With r²SCAN+U+rVV10, we obtain for TlCoMnCl6 (space group P1) a volume of the unit cell (9 atoms) of 234.7 Å³.

With MACE-MPA-0+D3(BJ) (machine-learned potential), we obtain for BeZnSe2 (space group R3m) a unit cell volume (hexagonal axes) of 238.2 Å³, a number of atoms in the cell of 12 and a volume per atom of 19.85 Å³.

Calculations on Au2CdZn (space group P4/mmm) with HSE06 yield a conventional cell volume of 69.67 Å³ and a number of formula units Z of 1.

With r²SCAN, we obtain for LaAgO2 (space group P2_1/c) a unit cell volume of 274.7 Å³, a number of atoms in the cell of 16 and a volume per atom of 17.17 Å³.

With r²SCAN, we obtain for ScInSe2 (space group P6_3/mmc) a unit-cell volume of 203.1 Å³ and a number of formula units Z of 2.

Calculations on CuGaI4 (space group I-4) with r²SCAN yield a unit cell volume of 454.1 Å³ and a number of formula units Z of 2.

With GGA-PBEsol, we obtain for Ba3Ge2Si2 (space group Immm) a cell volume V (Z = 2) of 398.4 Å³ and a volume per atom of 28.45 Å³.

Calculations on BaSi2 (barium disilicide) (space group P6/mmm) with PET-OMAD-S (machine-learned potential) yield a conventional cell volume (Z = 1) of 73.23 Å³.